First-principles data

Crystal, Space group, Functional, Result
ZnIn2SnF6, R-3, r²SCAN shifted to the HSE06 gap, calculated blueshift of the absorption onset from the bandgap 0.25 eV; energy at which direct absorption first reaches 10 per micrometre 2.94 eV; direct absorption coefficient at 589 nm 0.00 per μm; photovoltaic efficiency limit of a 0.5 μm film from direct optical transitions 5.1 %
1L-WTeS/1L-In2Se3-oct, -, HSE06 with r²SCAN's spin-orbit shift, calculated energy gap of In2Se3-oct 1.504 eV; calculated energy gap of WTeS 1.649 eV
monoclinic Ca2Pt4Sc3, "P21/c, #14", r²SCAN, unscreened plasma frequency 2.54 eV; root-mean-square Fermi velocity 3.10 ×10⁵ m/s; resistivity–mean free path product (ρλ) 25.5 ×10⁻¹⁶ Ω m²; minimum plasma frequency 2.02 eV; maximum plasma frequency 2.87 eV; resistivity–mean free path product along the best axis 20.7 ×10⁻¹⁶ Ω m²
Sc2Fe3Si, P63/mmc, r²SCAN, elastic modulus c11 266 GPa; elastic modulus c12 76.7 GPa; elastic modulus c13 46.1 GPa; elastic modulus c33 265 GPa; elastic modulus c44 75.0 GPa